formula, space group, functional, remark, result, experiment
Hf2Cr3Mn, C2/m, r2SCAN meta-GGA, -, E_hull 61 meV per atom; E_coh per atom 4.39 eV atom⁻¹; density of states at the Fermi level 0.68 per eV per atom; unenhanced Sommerfeld coefficient γ 9.66 mJ/(mol K²); density 9.85 g/cm³; formation enthalpy with spin-orbit coupling 0.010 eV atom⁻¹, -
scheelite-type BaWO4, I41/a, r2SCAN meta-GGA, -, vibrational contribution to the entropy at 50 K 20.4 J/(mol K); vibrational contribution to the entropy at 100 K 55.2 J/(mol K); vibrational contribution to the entropy at 200 K 113.4 J/(mol K); vibrational contribution to the entropy at 298 K 156.0 J/(mol K); vibrational contribution to the entropy at 600 K 245.4 J/(mol K); vibrational contribution to the entropy at 1000 K 317.4 J/(mol K), standard entropy = 154.1 J/(mol K) (298 K)
"a-SiN:H (72 at.% Si, 6 at.% N and 22 at.% H, ρ = 1.981 g/cm³)", -, r2SCAN+rVV10, a learned potential made the glass, phonon entropy at 300 K 2.06 k_B per atom; energy of zero-point motion 97.0 meV per atom, -
orthorhombic CsBeMnSe3, Cmcm, r2SCAN+rVV10, -, E_hull 35 meV per atom; E_coh per atom 3.74 eV atom⁻¹; density of states at the Fermi level 0.36 per eV per atom; unenhanced Sommerfeld coefficient γ 5.10 mJ/(mol K²); density 4.81 g/cm³, -